First-principles data

Ru3Cu3Al2 [R-3m, no. 166] was studied in PBE (remark: another spin order may be lower), where its net magnetisation equals 2.25 μB per formula unit. Within r2SCAN, Fe13Ge3 [Pm-3m, no. 221] is found to have a net magnetisation of 33.41 μB per formula unit. Within r2SCAN, Ca2Zr4Ta4C9 [R-3m, no. 166] is found to have a net magnetisation of 0.00 μB per formula unit. Within r2SCAN, Na3MoS3 [C2/m] is found to have a net magnetisation of 0.00 μB per formula unit. SbAsP2Se6 [P1, no. 1] was studied in vdW-DF-cx, where its net magnetisation equals 0.00 μB per formula unit. BaAcScHfO6 [P2_1, no. 4] was studied in r2SCAN, where its net magnetisation equals 0.00 μB per formula unit. Within rev-vdW-DF2+U, WVO4 [Pmn2_1, no. 31] (remark: another spin order may be lower) is found to have a net magnetisation of 1.94 μB per formula unit. PbSnGe2Te4 [R3m, no. 160] was studied in HSE06, where its net magnetisation equals 0.00 μB per formula unit. Within r2SCAN+rVV10, InS [Cmce, no. 64] is found to have a net magnetisation of 0.00 μB per formula unit. TiTaMnCo [P4mm, no. 99] was studied in r2SCAN, where its net magnetisation equals 0.98 μB per formula unit. BaSr3Ca4Co4(PO4)8 [P1, no. 1] was studied in r2SCAN+U, where its net magnetisation equals 0.00 μB per formula unit. Within r2SCAN, SmRhBi [Pnma, no. 62] (remark: 4f moments left out) is found to have a net magnetisation of 0.00 μB per formula unit.